Calculated properties

DFT-r2SCAN gives CaLa2Sn (#123) (remark: metallic, and in good metals electrons carry most of the heat) a B/G of 1.69, a longitudinal sound velocity of 3.51 km/s, a shear-wave speed cs of 2.02 km/s, a mean sound velocity vm of 2.24 km/s, a θD of 210 K and a minimum lattice thermal conductivity κ_min of 0.42 W m⁻¹ K⁻¹.

r2SCAN+rVV10 predicts that ErW(CN)8·4H2O (#129) (remark: 4f levels left out) has an E above hull of 390 meV atom⁻¹, a ρ_calc of 2.53 g/cm3 and a μ_net without 4f moments of 0.00 μB per formula unit.

r2SCAN with HSE06 band edges predicts that a Pr atom occupying a Sc lattice site in thortveitite-type Sc2Si2O7 has a zero-phonon line (ZPL) for electron capture at q = +1 of 5.32 eV, an E_rel (e⁻ capture at q = +1) of 1.46 eV, a ⟨ħω⟩ (e⁻ capture, initial q = +1) of 70 meV, a lower limit on the Huang–Rhys factor for electron capture by a center of charge +1 of 20.9, a classical energy barrier to non-radiative electron capture by the defect in charge state +1 of 2.55 eV and an emission maximum assuming radiative electron capture by a center of charge +1 of 3.86 eV.

r2SCAN+D4 gives Pb2VO2(SeO3)2Cl (#4) a formation energy from the elements of -1.51 eV atom⁻¹.

revPBE+D3 gives ErPO4 (#141) (remark: 4f levels left out) a theoretical band-gap energy of 6.19 eV.

DFT-r2SCAN gives SrTb2S4 (Pnma) a formation energy from the elements of -2.46 eV atom⁻¹.

EAM (force field) predicts that MoAu3 (#166) has a volume of 17.1 Å³/atom.

DFT-PBEsol predicts that a neutral H vacancy (site 2 of 2) in HfTeH2 (R3m) (64-atom cell) has a theoretical largest Eg near the Fermi energy of 0.339 eV and a theoretical occupied-unoccupied gap of 0.000 eV.

DFT-r2SCAN gives PuTcB2 (#62) a stiffness matrix element C44 of 123 GPa, a stiffness matrix element C55 of 88.5 GPa and a stiffness matrix element C66 of 113 GPa.

r2SCAN+rVV10 predicts that C13H16I2N4O (#2) has a theoretical band-gap energy of 2.07 eV.

DFT-PBEsol gives Sc3In2N5 (Immm) a Hill-averaged shear modulus GH of 122.1 GPa, an aggregate Young's modulus Y (VRH) of 304.2 GPa, a Poisson's ratio (Voigt–Reuss–Hill average) of 0.246, a polycrystalline longitudinal elastic wave velocity vl of 7.664 km/s and a speed of sound (shear waves, polycrystal) of 4.449 km/s.

DFT-HSE06 predicts that a (010) slab of SrCuMnTe3 (#11) (8.3 Å thick film) has a work function Φ of 4.80 eV.

r2SCAN+rVV10 with HSE06 band edges gives HfS3 on InSe a conduction band offset of HfS3 with respect to InSe of -0.538 eV.

r2SCAN+rVV10 with HSE06 band edges predicts that antisite Cu on the Hg sublattice in CuHgSeBr (#51) (defect at 2f (0.25, 0.5, 0.72), referenced to the host's decomposition phases) has a formation energy E_f of the defect with charge +1 for a Fermi level at the top of the valence band of 1.24 eV, a formation energy E_f of the defect with charge 0 for a Fermi level at the top of the valence band of 0.29 eV, a formation energy E_f of the defect with charge -1 for a Fermi level at the top of the valence band of 1.19 eV, a formation energy E_f of the defect with charge -2 for a Fermi level at the top of the valence band of 3.31 eV and a formation energy E_f of the defect with charge -3 for a Fermi level at the top of the valence band of 4.83 eV.

PET-MAD-S 1.6+D3(BJ) (machine-learned potential) predicts that Ga7P3AsSb3 (#160) (remark: without LO-TO splitting) has a highest optical phonon frequency at Γ of 379 cm^-1.

r2SCAN+rVV10 with HSE06 band edges gives a vacant H site in C9H5CrNO4 (#14) (Wyckoff 4e, x = 0.47, y = 0.16, z = 0.99, equilibrated with the competing phases the compound would decompose into) a defect formation energy at mid-gap of 1.46 eV.

DFT-r2SCAN gives PuFe2Si2 (#12) a ρ_calc of 8.68 g/cm3.

r2SCAN+rVV10, corrected for spin-orbit coupling gives Pb5S2I6 (#12) a formation energy from the elements of -0.62 eV atom⁻¹.

DFT-r2SCAN gives YZrSi2 (Amm2) (remark: metallic, and in good metals electrons carry most of the heat) a B/G of 1.50, a longitudinal sound velocity of 6.62 km/s, a shear-wave speed cs of 3.93 km/s, a mean sound velocity vm of 4.36 km/s, a θD of 482 K and a minimum lattice thermal conductivity κ_min of 1.1 W m⁻¹ K⁻¹.

r2SCAN+rVV10 gives KGaBr4 (#161) a B/G of 3.49, a longitudinal sound velocity of 2.08 km/s, a shear-wave speed cs of 0.95 km/s, a mean sound velocity vm of 1.07 km/s, a θD of 99 K and a minimum lattice thermal conductivity κ_min of 0.21 W m⁻¹ K⁻¹.

DFT-r2SCAN predicts that Rb2K3AtO6 (#12) has a volume of 18.7 Å³/atom.

DFT-r2SCAN gives a neutral N vacancy in YTaN2 (Pnma) (site 4c at 0.24 0.25 0.5, N-rich) an energy of formation of 3.45 eV.

DFT-PBEsol predicts that Mg3Y (Pm-3m) (remark: without LO-TO splitting) has a highest optical phonon frequency at Γ of 228 cm^-1.

DFT-r2SCAN gives a dilute Sn solute in WFe2 Laves phase (remark: it replaces W; with a chemical potential of 0.0 eV for the replaced atom) an enthalpy of solution from the pure element of 0.21 eV.

r2SCAN+U+rVV10 predicts that Sr2CrCl6 (#14) has a mean Bader atomic volume of strontium of 18.2 Å³, a mean Bader atomic volume of chromium of 11.2 Å³ and a mean Bader atomic volume of chlorine of 29.4 Å³.

DD-r2SCANH+SOC gives delafossite LaCuO2 (biaxially strained by -0.8% in the (10-10) plane) a theoretical band-gap energy of 4.43 eV.

r2SCAN+rVV10 shifted to the HSE06 gap predicts that BeIBr (#46) has a photon energy at which the direct absorption coefficient reaches 1 μm⁻¹ of 5.71 eV, a theoretical absorption onset relative to the band gap of 0.21 eV, a photon energy at which the direct absorption coefficient reaches 10 μm⁻¹ of 6.11 eV, a coefficient of direct absorption for 589 nm light of 0.00 per μm and a theoretical maximum power conversion efficiency of a 0.5 μm thick solar cell from direct absorption of 0.0 %.

DFT-r2SCAN predicts that PuSb3 (#12) (remark: with spin-orbit coupling) has a decomposition energy (negative if stable) of 116 meV atom⁻¹.

r2SCAN+rVV10 predicts that BaGdCuTe3 (#63) (T/K = 600) has a cubic anharmonic force as a percentage of the harmonic force at classical thermal displacements of 30, a 4ph percentage of the scattering rate of heat-carrying modes of 22 and a tunnelling contribution as a percentage of thermal conductivity of 22.

DFT-r2SCAN predicts that YNi4Sn2 (I4/mcm) has an absorptive part of the interband relative permittivity at 3 eV of 14 and an absorptive part of the interband relative permittivity at 5 eV of 8.2.

r2SCAN+rVV10 with HSE06 band edges predicts that tetragonal CaHCl(001)/cubic InAs(100) has a valence band offset of CaHCl with respect to InAs of -2.78 eV and a conduction band offset of CaHCl with respect to InAs of 1.85 eV.

vdW-DF2 gives NiSnO3 (R-3) (-2.25% uniaxial strain along [11-20]) a volume of 12.3 Å³/atom.